Calculated properties

| Compound | Space group | Functional | Result |
|---|---|---|---|
| orthorhombic LaCeIr2Ga6 | Amm2, orthorhombic | MACE-MPA-0 (machine-learned potential) | unit cell volume (20 atoms) 397.5 Å³ |
| cubic Ca3AuN | Pm-3m, cubic | optB88-vdW | unit cell volume (Z = 1) 111.7 Å³; volume per atom 22.33 Å³ |